DFT results

r²SCAN+rVV10 gives C2/m TaTe2(20-1) on P41212 TeO2(100) a shortest nearest-neighbor distance across the interface of 3.43 Å and an interfacial dipole energy of 0.00 eV.